First-principles data

Within rVV10, tetragonal UB4 (P4/mbm) (remark: in its own antiferromagnetic order) is found to have a total magnetic moment of 0.00 μB per formula unit.
tetragonal GdSeF (P4/nmm) was studied in DFT-r2SCAN, where its total magnetic moment equals 0.00 μB per formula unit.
Ni2NbAl (Fm-3m) was studied in r2SCAN+D4, where its total magnetic moment equals 0.00 μB per formula unit.
Zr3BN5 (P-6) was studied in DFT-r2SCAN, where its total magnetic moment equals 0.00 μB per formula unit.
Within DFT-r2SCAN, orthorhombic Y3Cu4 (Immm) is found to have a total magnetic moment of 0.00 μB per formula unit.
hexagonal HoFe3Ge2 (P6_3/mmc) was studied in DFT-r2SCAN (remark: 4f moments left out; the magnetic order is undecided), where its total magnetic moment equals 0.00 μB per formula unit.
Within DFT-PBE, monoclinic CuSe2S7 (C2) is found to have a total magnetic moment of 0.00 μB per formula unit.
Within r2SCAN+rVV10, tetragonal Li3Pt2Bi2 (P-4m2) is found to have a total magnetic moment of 0.00 μB per formula unit.
cubic LiRuZnSb (F-43m) was studied in r2SCAN+rVV10, where its total magnetic moment equals 0.00 μB per formula unit.
Hf4VCN4 (I4mm) was studied in DFT-r2SCAN (remark: doubtful: the run may have ended in a false, metastable or unconverged electronic or spin state), where its total magnetic moment equals 0.00 μB per formula unit.
cubic Gd2Nb2O7 (Fd-3m) was studied in r2SCANh (remark: the magnetic order is undecided), where its total magnetic moment equals 0.00 μB per formula unit.
Within TM, tetragonal TaMnNiRh (I-4m2) is found to have a total magnetic moment of 0.00 μB per formula unit.